compound; space group; theory; result
SrCoOSe; P6_3mc; DFT-r2SCAN; "electron density of states mass 6.9 m_e; effective density of conduction states at 300 K 4.5e+20 per cm³; distance to the next conduction band of its spin 0.00 eV; hole mass 5.4 m_e; hole density of states mass 8.3 m_e; effective density of valence states at 300 K 6e+20 per cm³"
BaSb2F8; C2/m; r2SCAN+rVV10; "electron density of states mass 1.1 m_e; effective density of conduction states at 300 K 2.7e+19 per cm³; distance to the next conduction band 1.08 eV; hole mass 3.0 m_e; hole density of states mass 6.0 m_e; effective density of valence states at 300 K 3.7e+20 per cm³"